Task: estimate the r2SCAN shifted to the HSE06 gap result for CaSeO4 in P6422.
Answer: refractive index at long wavelengths 1.62, electronic permittivity 2.63, refractive index at 589 nm 1.64, birefringence at long wavelengths 0.065, birefringence at 589 nm 0.069 and Abbe number 55

Task: estimate the r2SCAN shifted to the HSE06 gap result for SrCdP4O12 in P21/c.
Answer: refractive index at long wavelengths 1.61, electronic permittivity 2.59, refractive index at 589 nm 1.62, birefringence at long wavelengths 0.005, birefringence at 589 nm 0.005 and Abbe number 77

Q: What does r2SCAN+rVV10 shifted to the HSE06 gap give for FrAmBr6 in R-3m?
A: The refractive index at long wavelengths is 2.51, the electronic permittivity is 6.28, the refractive index at 589 nm is 2.09, the birefringence at long wavelengths is 0.075, the birefringence at 589 nm is 0.254 and the onset of direct absorption at 1 per μm is 0.93 eV.

Task: estimate the r2SCAN+rVV10 shifted to the HSE06 gap result for C9H6N6 in P-1.
Answer: refractive index at long wavelengths 1.87, electronic permittivity 3.48, refractive index at 589 nm 1.93, birefringence at long wavelengths 0.521, birefringence at 589 nm 0.587 and Abbe number 19

Q: What does r2SCAN shifted to the HSE06 gap give for KSO3Cl in Pnma?
A: The refractive index at long wavelengths is 1.61, the electronic permittivity is 2.58, the refractive index at 589 nm is 1.62, the birefringence at long wavelengths is 0.075, the birefringence at 589 nm is 0.083 and the Abbe number is 54.

Task: estimate the r2SCAN+U shifted to the HSE06 gap result for Sr2Y4Cu2Fe2O13 in C2/c.
Answer: refractive index at long wavelengths 2.08, electronic permittivity 4.31, refractive index at 589 nm 2.17, birefringence at long wavelengths 0.138, birefringence at 589 nm 0.200 and Abbe number 13

Q: What does r2SCAN shifted to the HSE06 gap with spin–orbit coupling give for Fr2NaScF6 in Fm-3m?
A: The refractive index at long wavelengths is 1.56, the electronic permittivity is 2.43, the refractive index at 589 nm is 1.57, the Abbe number is 77, the onset of direct absorption at 1 per μm is 8.35 eV and the calculated onset above band gap is 0.04 eV.

Q: What does r2SCAN+rVV10 shifted to the HSE06 gap give for HgCdGeSe4 in I-4?
A: The refractive index at long wavelengths is 2.82, the electronic permittivity is 7.96, the refractive index at 589 nm is 3.20, the birefringence at long wavelengths is 0.034, the birefringence at 589 nm is 0.022 and the onset of direct absorption at 1 per μm is 1.65 eV.